DFT results

Q: What does r²SCAN give for tetragonal YScOSe$_2$ (P4/nmm, tetragonal) (T = 300 K)?
A: The a-axis κ$_{ph}$ within one 100 nm crystallite is 6.7 W/(m·K), the intragranular κ$_{lat}$ along the b axis (grain size 100 nm) is 6.7 W/(m·K) and the intragrain lattice thermal conductivity along c for a grain size of 100 nm is 1.3 W/(m·K).

Task: estimate the r2SCAN+U result for orthorhombic SrNi$_2$Fe(PO$_4$)$_3$ (Imma, orthorhombic) (T = 600 K).
Answer: a-axis κ$_{ph}$ within one 100 nm crystallite 2.0 W/(m·K), intragranular κ$_{lat}$ along the b axis (grain size 100 nm) 2.0 W/(m·K) and intragrain lattice thermal conductivity along c for a grain size of 100 nm 2.5 W/(m·K)

Q: What does r2SCAN+U+rVV10 give for monoclinic CoZrBr$_6$ (C2/c, monoclinic) (T = 300 K)?
A: The a-axis κ$_{ph}$ within one 100 nm crystallite is 1.2 W/(m·K), the intragranular κ$_{lat}$ along the b axis (grain size 100 nm) is 1.1 W/(m·K) and the intragrain lattice thermal conductivity along c for a grain size of 100 nm is 0.40 W/(m·K).

Task: estimate the r²SCAN result for PbSb2O6-type SrSb$_2$O$_6$ (T = 300 K).
Answer: a-axis κ$_{ph}$ within one 100 nm crystallite 8.7 W/(m·K), intragranular κ$_{lat}$ along the b axis (grain size 100 nm) 8.7 W/(m·K) and intragrain lattice thermal conductivity along c for a grain size of 100 nm 3.3 W/(m·K)

Q: What does r2SCAN+rVV10 give for monoclinic BaSr$_2$CaTe$_4$ (P2/m, monoclinic) (T = 600 K)?
A: The a-axis κ$_{ph}$ within one 100 nm crystallite is 1.6 W/(m·K), the intragranular κ$_{lat}$ along the b axis (grain size 100 nm) is 1.8 W/(m·K) and the intragrain lattice thermal conductivity along c for a grain size of 100 nm is 1.6 W/(m·K).

Task: estimate the r²SCAN result for monoclinic Ag$_2$Ga$_2$GeO$_6$ (C2/m, monoclinic) (T = 600 K).
Answer: a-axis κ$_{ph}$ within one 100 nm crystallite 5.5 W/(m·K), intragranular κ$_{lat}$ along the b axis (grain size 100 nm) 5.2 W/(m·K) and intragrain lattice thermal conductivity along c for a grain size of 100 nm 5.5 W/(m·K)

Task: estimate the r²SCAN result for monoclinic Sr$_2$YbTaO$_6$ (P2$_1$/c, monoclinic) (T = 600 K).
Answer: a-axis κ$_{ph}$ within one 100 nm crystallite 1.8 W/(m·K), intragranular κ$_{lat}$ along the b axis (grain size 100 nm) 1.8 W/(m·K) and intragrain lattice thermal conductivity along c for a grain size of 100 nm 1.8 W/(m·K)